Within r2SCAN+rVV10 and r2SCAN, Cu₂BeGeTe₄ [I-4] is found to have a largest longitudinal e of 0.11 C/m², a largest longitudinal d of 1.4 pC/N, a largest shear d of 2.8 pC/N, a size of hydrostatic d of 0.0 pC/N, a largest longitudinal g of 10.0 mV m/N and a largest thickness coupling k2 of 0.1 %.

Within r²SCAN, beta-CdC₂O₄ is found to have a mean electron effective mass of 4.60 m_e.

SrNi2(PO4)2 [P-1] (at 600 K) was studied in r2SCAN+U, where its median free path (heat carriers) equals 8.5 nm, its median speed (heat carriers) equals 3.1 km/s and its median lifetime (heat carriers) equals 2.7 ps.

Within HSE06, SrY₂Te₄ [R-3m] is found to have a computed band gap of 1.7 eV.

Within r²SCAN, Y₄PdC₂ [Cmcm] is found to have a states at the Fermi level per eV per atom of its element (Y 4d) of 0.74, a states at the Fermi level per eV per atom of its element (Pd 4d) of 0.088 and a states at the Fermi level per eV per atom of its element (C 2p) of 0.22.

The 193Ir Mössbauer spectrum of K2IrAgH6 [P-3m1] was studied in r²SCAN, where its isomer shift against Ir metal (Ir) equals 0.09 mm/s.

KCoPO4·H2O [Pc] was studied in r2SCAN+U and HSE06, where its largest shear thickness coupling k2 equals 2.6 %, its largest clamped film e31f equals 0.34 C/m² and its largest harvesting figure equals 1.8 GPa.

Within r2SCAN shifted to the HSE06 gap, Sc₂PdPtSb₂ [Pm] is found to have a refractive index at 589 nm (nearly perpendicular to the bc plane) of 4.63, a refractive index at 589 nm (at 8° from c) of 4.63 and a refractive index at 589 nm (along b) of 4.64.

Within r2SCAN+rVV10, LuS (100) deposited on Pd₃S (001) is found to have a work of separation of 2.76 J/m², a shortest distance across of 2.31 Å and a contact potential of -2.20 eV.

Within r²SCAN, Mn₂FeZnN [P4/mmm] is found to have a net magnetic moment of 0.0 μB/atom.

Zn₅Al₃ [R-3m] was studied in r²SCAN, where its resistivity times mean free path along worst axis equals 8.36 ×10⁻¹⁶ Ω m².

A sulfur-on-bismuth antisite (SBi) in Bi₄In₂S₉ [P-3c1] (site 4d at 1/3 2/3 0.31) was studied in HSE06, where its transition level above valence band (+1/-1) equals 0.56 eV and its transition level below conduction band (+1/-1) equals 0.69 eV.

Within r²SCAN, Ca(BF₄)F [C2/c] is found to have a field gradient Vzz (Ca) of -7.10 ×10²¹ V/m², a field gradient's asymmetry (Ca) of 0.15, a quadrupole coupling size (Ca) of 7.00 MHz, a highest NQR line (Ca) of 1.50 MHz, a field gradient Vzz (B) of -0.113 ×10²¹ V/m² and a field gradient's asymmetry (B) of 0.71.

Within r²SCAN, Nb₂Mn₃Si [P6₃/mmc] is found to have a reflectance (450 nm) of 57 %, a reflectance (550 nm) of 57 %, a reflectance (633 nm) of 62 % and a reflectance (650 nm) of 61 %.

Within r²SCAN, a neutral Te vacancy in Cu2GeTe3 [Imm2] is found to have a change of the net moment by a vacancy of 0.00 μB.

NH₄BAsO₄F [Cc] was studied in HSE06, where its computed least direct gap equals 6.86 eV and its computed band gap with spin-orbit coupling equals 6.86 eV.

Within HISS, Sr₂Cd₁₁C₁₃N₂₆ [P-1] (close pair) (remark: doubtful: it includes the strain energy of another functional's geometry) is found to have an interaction energy of the pair (negative for attraction) of 0.018 eV.

Within r2SCAN + SOC, electrons in CaAuSb [P63mc] (remark: The undoped crystal's own electrons and holes change the coefficient by 10 μV/K or more up to 10¹⁹ per cm³ at 300 K, up to 10²⁰ at 600 K and up to 10²⁰ at 900 K, and the second set's often at heavier doping and lower temperature too. Those values, of which some even have their sign reversed, hang on the overlap, and on giving electrons and holes the same relaxation time. r2SCAN can close a real gap) is found to have a Seebeck coefficient at 600 K (doping 1e+18 per cm³) of -14 μV/K, a Seebeck coefficient at 600 K (doping 1e+19 per cm³) of -19 μV/K, a Seebeck coefficient at 600 K (doping 1e+20 per cm³) of -63 μV/K and a Seebeck coefficient at 600 K (doping 1e+21 per cm³) of -74 μV/K.

Ta₂Si [I4/mcm] was studied in r2SCAN, at 300 K with vibrations, where its volume at 300 K with vibrations by r2SCAN equals 16.11 Å³ per atom.

Within rVV10, PdGeS₄ [P2/m] (on the lattice of PdGeSe4) is found to have a lowest optical phonon at the zone centre (negative if imaginary) of 95.77 cm⁻¹.

Within r²SCAN, CaAuZn₃ [I4mm] is found to have a volume of 19 Å³/atom.

Within r2SCAN+rVV10, TiW (100) [bcc (100)] deposited on tetragonal BaTiO₃ (100) (remark: this method failed a lab check: work of separation) is found to have a work of separation of 2.84 J/m².

Within HSE06, Li₃NiCoMnO₆ [C2] is found to have a computed least direct gap of 3.42 eV.

Y₈Sb₃Te₄ [C2/m] was studied in r2SCAN+rVV10, where its states at the Fermi level equals 0.45 per eV per atom.